Calculated properties

We ran r²SCAN+rVV10 on MnSSe (P3m1, trigonal) (3/3 SL) and found that its net magnetization is 1.0 μB/atom.
We ran r2SCAN on D022 InPd3 (remark: doubtful: two programs disagree under PBEsol) and found that its n(193 nm) is 1.340.